DFT results

[r2SCAN meta-GGA] monoclinic CoBO₃ in C2/c, No. 15: magnetic moment per atom = 0.00 μB/atom
[r²SCAN+U] tetragonal FeV₂O₄ in I4₁/a, No. 88: magnetic moment per atom = 0.00 μB/atom [measured: FeV2O4 (spinel, Fd-3m): saturation moment per atom 0.279 μB (4.2 K)]
[r2SCAN meta-GGA] orthorhombic Cr₂FeAl in Immm, No. 71: magnetic moment per atom = 0.00 μB/atom
[r2SCAN meta-GGA] monoclinic Hg₂PuO₅ in C2/c, No. 15: magnetic moment per atom = 0.25 μB/atom
[optB86b-vdW] trigonal S in P3₂21, No. 154: magnetic moment per atom = 0.00 μB/atom
[r2SCAN meta-GGA] tetragonal WPt₆Ga in P4/mmm, No. 123: magnetic moment per atom = 0.00 μB/atom
[r2SCAN meta-GGA] cubic Ra₂GdNpO₆ in Fm-3m, No. 225: magnetic moment per atom = 0.00 μB/atom
[r²SCAN+U] CoCrO4·H2O in C2/c: magnetic moment per atom = 0.00 μB/atom
[r2SCAN meta-GGA] orthorhombic Nb₄AlC₂ in Cmcm, No. 63: magnetic moment per atom = 0.00 μB/atom
[r2SCAN meta-GGA] monoclinic PbSi₇N₁₀ in Pc, No. 7: magnetic moment per atom = 0.00 μB/atom
[r2SCAN meta-GGA] cubic Al₄GeAs₃ in P-43m, No. 215: magnetic moment per atom = 0.00 μB/atom
[r2SCAN meta-GGA] cubic Ra₂YIrO₆ in Fm-3m, No. 225: magnetic moment per atom = 0.20 μB/atom
[r2SCAN meta-GGA] tetragonal EuNi₂As₂ in I4/mmm, No. 139: magnetic moment per atom = 0.00 μB/atom
[r²SCAN+U] orthorhombic BaNiF₅ in Immm, No. 71: magnetic moment per atom = 0.00 μB/atom
[r2SCAN meta-GGA] monoclinic Ti₂Pd₃ in C2/m, No. 12: magnetic moment per atom = 0.25 μB/atom
[r²SCAN+U] rhombohedral CaMgO₂ in R-3m, No. 166: magnetic moment per atom = 0.00 μB/atom